First-principles data

Calculations on HfPtSe2Te2 in Pm with rVV10 yield a volume of the unit cell of 160.3 Å³ and a number of formula units Z of 1.

Calculations on BaO6Sc2Sn in R3 with DFT (PBE) yield a cell volume (hexagonal axes) of 413.3 Å³ and a number of formula units Z of 3.

Calculations on InNaSe2 in R-3m with PET-OMat-S+D3(BJ) (machine-learned potential) yield a conventional cell volume (hexagonal axes, 12 atoms) of 283.7 Å³ and a volume per atom of 23.65 Å³.

With HSE06 hybrid DFT, we obtain for BeHgS2 in I-42d a conventional cell volume of 306.3 Å³ and a number of atoms in the cell of 16.

With MACE-MPA-0 (machine-learned potential), we obtain for MnTa2W in Pmma a unit cell volume of 127.0 Å³ and a number of atoms in the cell of 8.

With HSE06 hybrid DFT, we obtain for MoO5Sr2 in I4mm a conventional cell volume (Z = 2) of 275.7 Å³.

Calculations on Ge2I2Te in R-3m with HSE06+D3 yield a volume of the conventional unit cell (hexagonal axes, Z = 3) of 456.4 Å³.

Calculations on ClO4Sb2Tb in P4/mmm with r2SCAN meta-GGA yield a volume of the unit cell (Z = 1) of 125.8 Å³.

Calculations on Sn3Y in Pm-3m with DFT-LDA yield a volume of the unit cell of 97.51 Å³ and a number of atoms in the cell of 4.

Calculations on Co3SSeSn2 in R3m with DFT (PBEsol) yield a unit cell volume (hexagonal axes) of 325.4 Å³ and a number of atoms in the cell of 21.

Calculations on MnFe3 in P4/mmm with MACE-MPA-0 (machine-learned potential) yield a conventional cell volume (Z = 1) of 45.86 Å³.

With rev-vdW-DF2, we obtain for TiMoC in P3m1 a unit-cell volume (Z = 1) of 37.46 Å³.

Calculations on AsB2Sb in R3m with DFT (PBE) yield a unit cell volume (hexagonal axes) of 196.1 Å³ and a number of formula units Z of 3.

Calculations on MnSiZn in P4/nmm with DFT (PBEsol) (remark: not the ground state) yield a volume of the unit cell (6 atoms) of 79.64 Å³.

Calculations on SiGe4C in Cm with HSE06 hybrid DFT yield a cell volume (12 atoms) of 218.8 Å³.

Calculations on LaTiBiO6 in P312 with r2SCAN meta-GGA yield a unit cell volume of 128.9 Å³ and a number of atoms in the cell of 9.